Computed values

KGa2Cl7 [Pna21] by r²SCAN+rVV10 => constant-volume specific heat (Cv, 298 K) 0.541 J/g·K
β-K2SO4-type caesium selenate by r2SCAN meta-GGA => constant-volume specific heat (Cv, 298 K) 0.343 J/g·K